Computed values

We ran DFT-PBEsol on Co4Pt3Mn2 (C2/m) (remark: another spin order may be lower) and found that its total magnetic moment is 13.32 μB/formula unit.

We ran r²SCAN+U on Na$_4$NiIn$_3$O$_8$ (R$\bar{3}$m) and found that its total magnetic moment is 1.00 μB/formula unit.